{"formula": "PdCuNiSn₂", "sg": "P3m1", "xc": "rMS-RPBEl", "cell volume per atom [Å^3/atom]": 17.3}
{"formula": "Ca2Rh2AsP", "sg": "Pmc21", "xc": "DFT-r2SCAN", "cell volume per atom [Å^3/atom]": 20.0}
{"formula": "Ba₂PtIn₇", "sg": "P-4m2", "xc": "DFT-r2SCAN", "cell volume per atom [Å^3/atom]": 28.6}
{"formula": "Ge₃Si₂C", "sg": "P3m1", "case": "ε_biax = -1% in the (10-10) plane", "xc": "SevenNet-0 (machine-learned potential)", "cell volume per atom [Å^3/atom]": 17.9}
{"formula": "KBa₃₁Ti₇VN₃₂", "sg": "P1", "xc": "r²SCANh", "cell volume per atom [Å^3/atom]": 21.0}
{"formula": "InGaBr₂", "sg": "P2₁/m", "xc": "r²SCAN+rVV10", "cell volume per atom [Å^3/atom]": 28.8}
{"formula": "Fe₂RuTe₃Se₃", "sg": "Pmn2₁", "xc": "r²SCAN+rVV10", "cell volume per atom [Å^3/atom]": 19.3}
{"formula": "K₃Pd₈Hg", "sg": "Cm", "xc": "DFT-r2SCAN", "cell volume per atom [Å^3/atom]": 19.9}
{"formula": "HfCo₄Ge₆", "sg": "I-42m", "xc": "DFT-r2SCAN", "cell volume per atom [Å^3/atom]": 14.6}
{"formula": "HfNbGe", "sg": "I4/mmm", "xc": "DFT-r2SCAN", "cell volume per atom [Å^3/atom]": 18.2}
{"formula": "Y3PAs2", "sg": "C2/m", "xc": "DFT-PBEsol", "cell volume per atom [Å^3/atom]": 23.1}
{"formula": "HfZr₂C₃", "sg": "P-3m1", "xc": "DFT-r2SCAN", "cell volume per atom [Å^3/atom]": 12.9}
{"formula": "CaLa₂Ag₆", "sg": "P6/mmm", "case": "-2.4% [11-20] uniaxial strain", "xc": "PET-OMat-S (machine-learned potential)", "cell volume per atom [Å^3/atom]": 24.8}
{"formula": "Zr₆CI₁₂", "sg": "R-3", "xc": "r²SCAN+rVV10", "cell volume per atom [Å^3/atom]": 32.5}
{"formula": "Sr₂MgSbAs", "sg": "Cmc2₁", "xc": "PET-OMat-S (machine-learned potential)", "cell volume per atom [Å^3/atom]": 32.0}
{"formula": "Y₃AuAl₃Si₂", "sg": "P-62m", "xc": "DFT (LDA)", "cell volume per atom [Å^3/atom]": 18.9}